Q: What does r²SCAN+U+rVV10 give for Cs3RbCo2Br8 (space group P-3m1)?
A: The distance to the convex hull is 65 meV/atom and the volumetric mass density is 3.77 g cm⁻³.

Task: estimate the r²SCAN+U result for V3Ca5O12 (space group Pnma).
Answer: distance to the convex hull 0.0 meV/atom and volumetric mass density 3.22 g cm⁻³

Q: What does r²SCAN+U+rVV10 give for CdI2-type nickel dioxide?
A: The distance to the convex hull is 156 meV/atom and the volumetric mass density is 5.21 g cm⁻³.

Q: What does r2SCAN give for CdCs4Ge2O7 (space group P-1)?
A: The distance to the convex hull is 43 meV/atom, the cohesive energy per atom is 4.00 eV/atom and the volumetric mass density is 4.66 g cm⁻³.

Task: estimate the r2SCAN result for KSnCO7P (space group P2_1).
Answer: distance to the convex hull 15 meV/atom, cohesive energy per atom 5.19 eV/atom, volumetric mass density 3.33 g cm⁻³ and formation enthalpy with spin-orbit coupling -2.010 eV/atom

Q: What does r2SCAN give for NpCe2Li3Se6 (space group C2/m)?
A: The distance to the convex hull is 1 meV/atom, the cohesive energy per atom is 4.55 eV/atom, the volumetric mass density is 5.55 g cm⁻³ and the formation enthalpy with spin-orbit coupling is -1.852 eV/atom.

Q: What does r²SCAN+U give for AlCoF6 (space group P-1)?
A: The distance to the convex hull is 21 meV/atom and the volumetric mass density is 3.71 g cm⁻³.

Task: estimate the r2SCAN result for K2TiOS2 (space group C2/c).
Answer: distance to the convex hull 48 meV/atom, cohesive energy per atom 4.49 eV/atom and volumetric mass density 2.52 g cm⁻³